Calculated properties

According to r2SCAN, LiTiO(PO4) (space group Pnma) has a unit cell volume (32 atoms) of 341.1 Å³.
At the r2SCAN level, Zr3SiB (space group Cmcm) shows a unit cell volume of 361.0 Å³ and a number of atoms in the cell of 20.
According to PBE, K4Se4Sn (space group P-42_1c, #114) has a unit cell volume of 657.2 Å³ and a number of formula units Z of 2.
According to PBE, ordered Zr0.25Ti0.75Si2 (space group Amm2, #38) has a unit cell volume of 359.7 Å³ and a number of atoms in the cell of 24.
According to MACE-MPA-0 (machine-learned potential), C2In2Mn3Ru3 (space group Pmmm, #47) (remark: not the ground state) has a unit cell volume (Z = 1) of 133.3 Å³.
At the r2SCAN level, BLu3O6 (space group Cmc2_1, #36) shows a unit cell volume (40 atoms) of 458.4 Å³ and a volume per atom of 11.46 Å³.
According to r2SCAN, Al5CeCu2 (space group Immm, #71) has a unit cell volume (16 atoms) of 275.8 Å³ and a volume per atom of 17.24 Å³.
At the PBEsol level, CuS2 (space group Pnnm) shows a unit cell volume (Z = 2) of 94.44 Å³.
According to r2SCAN, Mn3Ni8Sb5 (space group Pm-3m) has a unit cell volume (Z = 1) of 232.6 Å³.
At the PBEsol level, AsCa2ClS2Zn2 (space group Imm2, #44) shows a unit cell volume of 346.2 Å³ and a number of atoms in the cell of 16.
According to PBE, H5Li2RbSr (space group P4/mmm, #123) has a unit cell volume (9 atoms) of 125.8 Å³.
At the r2SCAN level, InKSe2 (space group C2/c, #15) shows a unit cell volume (64 atoms) of 2063 Å³ and a volume per atom of 32.24 Å³.
According to r2SCAN, Mg4ZnTa3N8 (space group R-3m) has a unit cell volume (hexagonal axes, Z = 3) of 498.2 Å³ and a volume per atom of 10.38 Å³.
At the PET-OMat-S+D3(BJ) (machine-learned potential) level, Cl2HgI2In2Pb (space group Cm, #8) shows a unit cell volume of 534.9 Å³ and a number of atoms in the cell of 16.
According to HSE06, ordered LaGa0.875Al0.125O3 (space group P-1, #2) has a unit cell volume of 466.8 Å³ and a number of atoms in the cell of 40.
At the PBE level, MoNa2O6Ti (space group R3, #146) shows a unit cell volume (hexagonal axes) of 354.6 Å³, a number of formula units Z of 3 and a volume per atom of 11.82 Å³.
At the PBE level, rock-salt SZn (space group Fm-3m, #225) shows a unit cell volume of 134.8 Å³ and a number of formula units Z of 4.
At the PBEsol level, AgCl (space group I4_1/amd, #141) shows a unit cell volume (Z = 8) of 374.2 Å³ and a volume per atom of 23.39 Å³.
According to r2SCAN, Li3VS4 (space group Pmn21) has a unit cell volume (16 atoms) of 330.7 Å³ and a volume per atom of 20.67 Å³.
At the MACE-MPA-0 (machine-learned potential) level, TiV2W (space group Immm, #71) shows a unit cell volume (8 atoms) of 119.3 Å³ and a volume per atom of 14.92 Å³.
At the PBEsol level, O10Ta3V (space group P1, #1) shows a unit cell volume of 161.2 Å³ and a number of formula units Z of 1.
At the PET-OMAD-S (machine-learned potential) level, GaP shows a unit cell volume of 160.8 Å³ and a number of formula units Z of 4.
At the PBEsol level, ordered Ba0.5Sr0.5Sc2O4 (space group P-31m, #162) shows a unit cell volume of 229.5 Å³ and a number of atoms in the cell of 14.
According to r2SCAN, B2O12Sr3Ti3 (space group P-62m, #189) has a unit cell volume (20 atoms) of 242.4 Å³.
According to r2SCAN, InNO4Sr (space group P2_1/c, #14) has a unit cell volume of 388.9 Å³ and a number of formula units Z of 4.
At the r2SCAN+rVV10 level, AgBa4I3 (space group P2/c, #13) shows a unit cell volume of 676.0 Å³, a number of atoms in the cell of 16 and a volume per atom of 42.25 Å³.
At the MACE-MPA-0 (machine-learned potential) level, Al3Rh4Ti (space group I4/mmm, #139) shows a unit cell volume of 222.0 Å³ and a number of atoms in the cell of 16.
According to PBE, Co4Fe5Pd (space group P4/mmm, #123) has a unit cell volume (Z = 1) of 119.7 Å³.
At the HISS level, N2Na2Ti (space group P-3m1, #164) shows a unit cell volume of 75.61 Å³, a number of atoms in the cell of 5 and a volume per atom of 15.12 Å³.
According to r2SCAN, Cu3Nb2O8 (space group P-1, #2) has a unit cell volume (Z = 1) of 149.8 Å³.
According to HSE06, ordered BaZr0.5Ti0.5O3 (space group P4mm, #99) has a unit cell volume (10 atoms) of 138.3 Å³ and a volume per atom of 13.83 Å³.
At the PET-OMAD-S+D3(BJ) (machine-learned potential) level, cubic BaO3Ti (space group Pm-3m, #221) shows a unit cell volume (5 atoms) of 61.48 Å³ and a volume per atom of 12.30 Å³.